Simulation summary

Ca4PBiBr2 (P2/m); GGA-PBEsol; bulk modulus B 32 GPa
SrCa₂O₃ (#164), temperature: 300 K; r²SCAN; κ_L along a in a single 100 nm grain 6.8 W/m-K; single-grain lattice thermal conductivity κ_l (b axis, 100 nm grain) 6.8 W/m-K; κ_L along c in a single 100 nm grain 4.5 W/m-K
Mg2AgAu4 (I4/mmm); HSE; V/N 19.0 Å3/atom
AgMgInSe3 (Cm); HSE06 with spin–orbit coupling; undoped Seebeck coefficient along the best-conducting direction at 900 K -159 uV/K; Seebeck coefficient α without doping (second most conductive axis, T = 900 K) -631 uV/K; intrinsic Seebeck coefficient along the least conductive principal axis at 900 K -699 uV/K